[rSCAN] O2SSc2 (#139): cell volume V (Z = 2) = 140.1 Å³, volume per atom = 14.01 Å³
[GGA-PBE] Tb3MnBi5 (P63/mcm): cell volume V = 502.4 Å³, number of formula units Z = 2
[r²SCAN] BSb3N (P321): cell volume V = 1389 Å³, number of formula units Z = 12
[PET-MAD-S 1.6 (machine-learned potential)] Ba3Sr3BiSb2Cl3 (Cm): cell volume V = 914.7 Å³, number of atoms in the cell = 24, volume per atom = 38.11 Å³
[PET-MAD-S 1.6 (machine-learned potential)] NaSnFBr2 (P4/mmm): cell volume V (Z = 1) = 153.0 Å³
[r2SCAN+rVV10] shcherbinaite (O5V2): cell volume V = 172.5 Å³, number of atoms in the cell = 14
[Stillinger-Weber (force field)] zinc-blende TeZn: cell volume V = 227.1 Å³, number of formula units Z = 4, volume per atom = 28.39 Å³